DFT results

| compound | space group | theory | result |
|---|---|---|---|
| HfZrAl | P63/mmc | BEEF-vdW | unit cell volume (Z = 2) 121.8 Å³ |
| Ba$_{2}$FeO$_{6}$Te | I4/mmm | GGA-PBEsol | unit cell volume (Z = 2) 271.4 Å³ |
| CdCl$_{2}$I$_{4}$IrRb | C2 | r2SCAN meta-GGA | unit cell volume (18 atoms) 677.0 Å³ |
| HgIn | P-6m2 | r2SCAN meta-GGA | unit cell volume 52.22 Å³; number of atoms in the cell 2 |